Calculated properties

Crystal  Symmetry  Functional  Result
C6H6AgNO2  P21/c, #14  r2SCAN+rVV10  hole mass (along b) 2.4 m_e; hole mass (at 30° from [10−1]) 5.3 m_e; hole mass (at 28° from [101]) 9.9 m_e
Mg30CrVO32  P4/mmm, #123  r2SCAN+U  hole mass (along c) 13 m_e
Rb2TmYS4  P2/m, #10  r2SCAN+rVV10  hole mass (along b) 0.63 m_e; hole mass (along a) 0.63 m_e; hole mass (normal to the ab plane) 4.5 m_e
TlInAl2Cl8  R-3, #148  r2SCAN+rVV10  hole mass (in the ab plane) 5.9 m_e; hole mass (along c) 2.6 m_e